barium scandium selenide (BaSc2Se4) [Pmmn] | r²SCAN | conventional cell volume (Z = 4) 819.8 Å³
wurtzite-stannite copper cadmium germanium sulfide | HSE | unit-cell volume (16 atoms) 322.4 Å³
praseodymium cobalt chromium oxide (Pr2CoCrO6) [R-3] | HSE | conventional cell volume (hexagonal axes) 330.1 Å³ | number of formula units Z 3 | volume per atom 11.00 Å³
K3As2F9 [R32] | r²SCAN+rVV10 | unit-cell volume (hexagonal axes, Z = 3) 782.0 Å³
Hf-Sn compound Hf5Sn3 [P63/mcm] | HSE | conventional cell volume 347.5 Å³ | number of atoms in the cell 16
Si4CGe3 [P3m1] | optB88-vdW | cell volume (8 atoms) 153.1 Å³
VOF3 [Pca21] | r²SCAN+rVV10 | unit cell volume (20 atoms) 278.8 Å³
CsRbH2Br4 [I422] | LAK | unit cell volume (16 atoms) 516.2 Å³ | volume per atom 32.26 Å³